Computed values

PBEsol+DMFT run on Z-phase CrTaN in P4/nmm finished: coefficient of the T-linear term in the electronic heat capacity = 2.940 mJ/(mol K²)
r2SCAN run on TmS in Fm-3m finished: E above hull = 0.0 meV atom⁻¹, Fermi-level density of states = 0.41 per eV per atom, γ_band = 1.94 mJ/(mol K²), density ρ = 8.44 g/cc